| Compound | Symmetry | Method | Result |
|---|---|---|---|
| Sc2BiSbO8 | Immm | DFT (LDA) | volume of the unit cell 288.4 Å³; number of atoms in the cell 24; volume per atom 12.02 Å³ |
| chalcopyrite Ga₀.₅Al₀.₅P | - | r2SCAN+rVV10 | unit cell volume 324.5 Å³; number of atoms in the cell 16; volume per atom 20.28 Å³ |
| SrMnIn₃ | Pm-3m | DFT (LDA) | conventional cell volume 122.6 Å³; number of formula units Z 1 |
| KCN | Pnma | DFT-HSE06 | unit cell volume 475.8 Å³; number of atoms in the cell 12 |
| C2GeSi5 | Cm | PET-MAD-S 1.6 (machine-learned potential) | unit cell volume 242.3 Å³; number of formula units Z 2; volume per atom 15.14 Å³ |
| ordered Hf₀.₅Zr₀.₅O₂ | P-4m2 | SCAN | unit cell volume 66.34 Å³; number of atoms in the cell 6 |
| MgMoO₄ | P2₁/c | DFT-PBEsol | conventional cell volume (Z = 4) 642.5 Å³ |
| Ta₂MoSi₂ | P4/mbm | DFT (LDA) | unit cell volume (10 atoms) 147.4 Å³; volume per atom 14.74 Å³ |